According to r2SCAN, Sc3B (space group P-6m2) (remark: the magnetic order is undecided) has a largest local moment of 0.46 Bohr magnetons, a saturation magnetisation μ_0M_s of 0.24 T, a spin polarization ratio at the Fermi energy (absolute value) of 11 % and an energy of the lowest non-ferromagnetic order relative to the ferromagnetic state of 0.0 meV per magnetic atom.
According to r2SCAN, A-La2O3 has a percentage lattice strain Δa/a at 1% volume dilatation of 0.18 and a per cent change in c-axis length for a unit-cell volume change of 1 per cent of 0.64.
According to r²SCAN shifted to the HSE06 gap, K4BaNp3O12 (space group Im-3m) has a refractive index extrapolated to infinite wavelength of 1.97, a high-frequency relative permittivity of 3.88, a real part of the complex refractive index at 589 nm of 2.03, an Abbe value of 22, a direct absorption onset at α = 1 μm⁻¹ of 4.12 eV and a calculated absorption onset relative to the band gap of 0.57 eV.
According to r²SCAN + SOC, IrYGe2 (space group Immm) (remark: The undoped crystal's own electrons and holes change the coefficient by 10 μV/K or more up to 10²¹ per cm³ at 300 K, up to 10²¹ at 600 K and up to 10²¹ at 900 K, and the second set's often at heavier doping and lower temperature too. Those values, of which some even have their sign reversed, hang on the overlap, and on giving electrons and holes the same relaxation time. HSE06 gives these bands no gap) has an intrinsic σ/τ along the a axis at room temperature of 380 ×10¹⁸ per Ω m s, an intrinsic σ/τ along the a axis at 600 K of 370 ×10¹⁸ per Ω m s, an intrinsic σ/τ along the a axis at 900 K of 370 ×10¹⁸ per Ω m s, an intrinsic b-axis conductivity normalised by the relaxation time τ at room temperature of 80 ×10¹⁸ per Ω m s, an intrinsic b-axis conductivity normalised by the relaxation time τ at 600 K of 81 ×10¹⁸ per Ω m s and an intrinsic b-axis conductivity normalised by the relaxation time τ at 900 K of 84 ×10¹⁸ per Ω m s.
According to r2SCAN, Al4Pd3RhLa2 (space group P-4m2) has a density of states at the Fermi level of 0.74 per eV per atom.
According to r2SCAN, RbB3O5 (space group P2_12_12_1) has an E_above_hull of 0.0 meV per atom, a cohesive energy of 6.31 eV per atom and a theoretical density of 2.92 g/cm3.
According to r2SCAN, the (100) surface of Mg8AgZn2 (space group C2/m) (ending in MgZn over Mg) has a mean tensile surface stress (τ_11 + τ_22)/2 of 0.5 N/m.
At the r²SCAN with HSE06 band edges level, substitutional F on the O site (F_O) in scheelite-type RbIO4 shows a photoluminescence linewidth at room temperature for recombination of a valence-band hole with the defect in charge state 0 of 0.71 eV.
According to r2SCAN, BaMgPtGa2 (space group Imm2) has a Ba 5p orbital occupancy per atom of 5.9, an occupied Ba 5p band center relative to the Fermi level of -13.38 eV, a Pt 5d orbital occupancy per atom of 9.3, an occupied Pt 5d band center relative to the Fermi level of -3.14 eV, a Ga 4s orbital occupancy per atom of 1.4 and an occupied Ga 4s band center relative to the Fermi level of -6.06 eV.
At the r2SCAN level, Na2KAsO4 (space group Pmn2_1) shows an E_above_hull of 9 meV per atom, a cohesive energy of 4.03 eV per atom and a theoretical density of 3.02 g/cm3.
According to HSE06, VO3 (space group C2/m) has a calculated minimum direct band gap of 2.04 eV.
At the PET-MAD-S 1.6 (machine-learned potential) level, LaGe2TaO8 (space group I-4) shows an atomic volume of 11.3 Å^3/atom.
At the r2SCAN level, Zn3Mg3Sr (space group P6_3/m) shows a C_abs/V of a small sphere in water (400–700 nm) of 13 μm²/μm³ and a C_abs/V of a small sphere in water (700–1350 nm) of 3.0 μm²/μm³.
According to r2SCAN, Ga2CaAs2 (space group P6_3/mmc) (temperature: 300 K) has a frequency ω at which the normalized cumulative κ_L of 100 nm grains reaches 50% of 81 cm-1 and a frequency ω at which the normalized cumulative κ_L of 100 nm grains reaches 90% of 165 cm-1.
At the r²SCAN+rVV10 shifted to the HSE06 gap level, C10H7Br2NO3S (space group P-1) shows a refractive index at 589 nm in a direction 46° from the a axis of 1.58, a refractive index at 31° from [001] at a wavelength of 589 nm of 2.02 and a RI at 589 nm (vibration direction 45° from b) of 2.07.
At the r2SCAN level, Ti5Si2Sb (space group I4/mcm) shows a calculated energy gap of 0.00 eV.
According to r²SCAN with HSE06 band edges, interstitial H in Cd3BeS4 (space group P-43m) (in the growth that favours it most) has a defect formation energy at the valence band maximum (q = +1) of -0.07 eV and a defect formation energy at the valence band maximum (q = -1) of 4.16 eV.
At the MGGAC level, ZnSiSbAs (space group I2_12_12_1) shows a hole effective mass (harmonic mean over directions) of 0.237 mₑ.
At the r²SCAN+rVV10 level, CuAg2SbTe4 (space group I-42m) shows a plasma energy ħω_p of 2.09 eV, a root-mean-square Fermi velocity of 4.08 ×10⁵ m/s, an electrical resistivity times electron MFP of 47.8 ×10⁻¹⁶ Ω m², a minimum plasma energy ħω_p of 1.71 eV, a highest plasma frequency ω_p in any direction of 2.25 eV and a ρ_0λ along the best axis of 41.2 ×10⁻¹⁶ Ω m².
According to r²SCAN+rVV10, RbCsSiSeS2 (space group C2/m) has an E_above_hull of 5 meV per atom, a cohesive energy of 3.83 eV per atom and a theoretical density of 3.35 g/cm3.
According to HSE06 + SOC, holes in rutile PtO2 (space group P42/mnm) has a S (600 K, doping 1e+18 cm⁻³) of 614 uV/K, a S (600 K, doping 1e+19 cm⁻³) of 423 uV/K, a S (600 K, doping 1e+20 cm⁻³) of 234 uV/K and a S (600 K, doping 1e+21 cm⁻³) of 117 uV/K.
According to r²SCAN+rVV10 with HSE06 band edges, cubic Mg2Sn(111) on top of tetragonal Ba2ZnN2(001) has a VBO (film relative to the substrate) of 0.799 eV and a CBO (film relative to the substrate) of -0.344 eV.
At the r2SCAN level, Rh3ScGe2 (space group P6_3/mmc) shows an imaginary dielectric function ε_2 (interband only) at 3 eV of 17 and an imaginary dielectric function ε_2 (interband only) at 5 eV of 7.9.
According to r2SCAN, Co2CrSi (space group Fm-3m) has a Co 3d orbital occupancy per atom of 7.9, an occupied Co 3d band center relative to the Fermi level of -2.30 eV, a Cr 3d orbital occupancy per atom of 5.2, an occupied Cr 3d band center relative to the Fermi level of -2.11 eV, a Si 3p orbital occupancy per atom of 3.1 and an occupied Si 3p band center relative to the Fermi level of -4.74 eV.
According to r²SCAN+rVV10, C8H10N4 (space group P2_1/c) has a hole effective mass at 5 degrees from the direction perpendicular to the bc plane of 1.3 mₑ, a b-axis hole mass m_h,b of 5.2 mₑ and a m_h* (5° from c) of 5.8 mₑ.
At the r²SCAN+U level, CoRbCs2F6 (space group Immm) shows an E_above_hull of 0.0 meV per atom and a theoretical density of 4.50 g/cm3.
According to r²SCAN+U+rVV10 shifted to the HSE06 gap, TcFe2Cl8 (space group C2/m) has a calculated absorption onset relative to the band gap of 0.05 eV, a direct absorption onset at α = 10 μm⁻¹ of 1.74 eV, an absorption coefficient at 589 nm from direct transitions of 0.73 per μm and a η_max of an ideal 0.5 μm thick solar cell (direct transitions only) of 18.8 %.
At the r²SCAN+rVV10 level, NpSc2Na2Se6 (space group C2/m) shows an E_above_hull of 31 meV per atom, a cohesive energy of 4.65 eV per atom and a theoretical density of 5.02 g/cm3.
At the r²SCAN+rVV10 with HSE06 band edges level, Y vacancy in YMgAlSe4 (space group Imma) (in the growth that favours it most) shows a defect formation energy at the valence band maximum (q = +3) of 1.76 eV, a defect formation energy at the valence band maximum (q = +1) of 1.97 eV, a defect formation energy at the valence band maximum (q = -1) of 3.25 eV, a defect formation energy at the valence band maximum (q = -2) of 4.30 eV and a defect formation energy at the valence band maximum (q = -3) of 5.80 eV.
At the r2SCAN level, Co2Ca2Ge2C (space group C2/m) shows a volume dependence of the magnetic moment, ∂ln m/∂ln V of 2.84 and a bulk modulus −V(∂P/∂V) of 80.3 GPa.
At the r2SCAN level, V4C3 (space group Cmmm) shows an electronic density of states near the Fermi level (within about 0.2 eV) of 0.576 states/eV per atom.
At the r²SCAN+U+rVV10 shifted to the HSE06 gap level, MnCsI3 (space group P6_3/mmc) shows a direct absorption onset at α = 1 μm⁻¹ of 4.04 eV, a calculated absorption onset relative to the band gap of 0.17 eV, a direct absorption onset at α = 10 μm⁻¹ of 4.31 eV, an absorption coefficient at 589 nm from direct transitions of 0.00 per μm and a η_max of an ideal 0.5 μm thick solar cell (direct transitions only) of 0.0 %.